Calculated properties

Ti2FeAl2 (I41/amd)
functional: r2SCAN+SOC
orbital moments (spins along c, Ti): -0.004 μB
orbital moments (spins along a, Ti): -0.004 μB

Rb4FeS4 (P42/nmc)
functional: r2SCAN+SOC
orbital moments (spins along a, S): -0.002 μB

TiNi2Ir (P4/mmm)
functional: r2SCAN+SOC
orbital moments (spins along c, Ti): -0.003 μB
orbital moments (spins along c, Ir): 0.021 μB
orbital moments (spins along a, Ti): -0.001 μB

Mo2FePt (Pmmm)
functional: r2SCAN+SOC
orbital moments (spins along c, Fe): 0.077 μB

cobalt(II) telluride (P63/mmc)
functional: r2SCAN+SOC
orbital moments (spins along a, Co): 0.098 μB
orbital moments (spins along [120], Co): 0.082 μB

VSeI (I-4m2)
functional: r2SCAN+SOC
orbital moments (spins along a, V): -0.005 μB
orbital moments (spins along a, I): 0.000 μB

Zr6VSb2 (P-62m)
functional: r2SCAN+SOC
orbital moments (spins along c, V): -0.029 μB

FeCrO2F2 (Pmm2)
functional: r2SCAN+SOC
orbital moments (spins along a, Cr): -0.024 μB

HfTi2MnCo8 (R3m)
functional: r2SCAN+SOC
orbital moments (spins along c, Hf): -0.020 μB

TiVSn (I4/mmm)
functional: r2SCAN+SOC
orbital moments (spins along c, V): -0.022 μB
orbital moments (spins along a, V): -0.021 μB

YFeRu (Imma)
functional: r2SCAN+SOC
orbital moments (spins along a, Y): -0.004 μB
orbital moments (spins along c, Y): -0.004 μB

CrPdAl2 (P4/mmm)
functional: r2SCAN+SOC
orbital moments (spins along c, Pd): 0.012 μB
orbital moments (spins along a, Pd): 0.010 μB

CoNi2 (C2/m)
functional: r2SCAN+SOC
orbital moments (spins along b, Co): 0.079 μB

VMoMnFeAl (R3m)
functional: r2SCAN+SOC
orbital moments (spins along c, V): -0.020 μB
orbital moments (spins along a, V): -0.018 μB

V2FePt3 (Cmmm)
functional: r2SCAN+SOC
orbital moments (spins along b, V): 0.020 μB
orbital moments (spins along a, V): 0.027 μB

Y2Ni15Cu2 (R-3m)
functional: r2SCAN+SOC
orbital moments (spins along c, Y): -0.004 μB
orbital moments (spins along a, Y): -0.002 μB

NiPt2Zn (Cmmm)
functional: r2SCAN+SOC
orbital moments (spins along b, Pt): 0.030 μB

V4Rh4Pd5 (I4/m)
functional: r2SCAN+SOC
orbital moments (spins along c, V): -0.003 μB
orbital moments (spins along a, V): -0.003 μB

BaVMo2O8 (P-3m1)
functional: r2SCAN+SOC
orbital moments (spins along c, V): -0.046 μB
orbital moments (spins along c, Mo): -0.008 μB
orbital moments (spins along a, V): -0.032 μB
orbital moments (spins along a, Mo): -0.007 μB

VSeS (R-3m)
functional: r2SCAN+SOC
orbital moments (spins along c, V): -0.016 μB
orbital moments (spins along [1 −1 0], V): -0.021 μB

vanadium diselenide (R-3m)
functional: r2SCAN+SOC
orbital moments (spins along c, V): -0.029 μB
orbital moments (spins along a, V): -0.023 μB

Co2RuZnN (P4/mmm)
functional: r2SCAN+SOC
orbital moments (spins along c, N): 0.004 μB
orbital moments (spins along a, Co): 0.045 μB
orbital moments (spins along a, N): 0.000 μB

CoPt3 (R-3m)
functional: r2SCAN+SOC
orbital moments (spins along c, Co): 0.099 μB

Co2NiInC (P4/mmm)
functional: r2SCAN+SOC
orbital moments (spins along a, Co): 0.048 μB

CuMgFeF6 (P42nm)
functional: r2SCAN+SOC
orbital moments (spins along c, Cu): 0.072 μB
orbital moments (spins along c, Fe): 0.039 μB
orbital moments (spins along a, Cu): 0.043 μB
orbital moments (spins along a, Fe): 0.036 μB

TaV2Au2 (I4/mmm)
functional: r2SCAN+SOC
orbital moments (spins along [110], V): -0.077 μB
orbital moments (spins along [110], Au): 0.005 μB
orbital moments (spins along c, V): -0.076 μB
orbital moments (spins along c, Au): 0.005 μB

NiRh4Zn2Ge (P4/mmm)
functional: r2SCAN+SOC
orbital moments (spins along c, Ni): 0.087 μB
orbital moments (spins along a, Ni): 0.097 μB

Na6TiI8 (R-3m)
functional: r2SCAN+SOC
orbital moments (spins along a, Ti): -0.013 μB

ScCo4Sb2 (P42/mnm)
functional: r2SCAN+SOC
orbital moments (spins along c, Co): 0.086 μB
orbital moments (spins along a, Co): 0.070 μB

NiPd3 (P63/mmc)
functional: r2SCAN+SOC
orbital moments (spins along c, Ni): 0.075 μB
orbital moments (spins along a, Ni): 0.074 μB
orbital moments (spins along a, Pd): 0.030 μB

Ta4Nb3Fe (P4/mmm)
functional: r2SCAN+SOC
orbital moments (spins along c, Fe): 0.063 μB
orbital moments (spins along a, Fe): 0.062 μB

low-temperature clinopyroxene LiVSi2O6
functional: r2SCAN+SOC
orbital moments (spins along b, V): -0.039 μB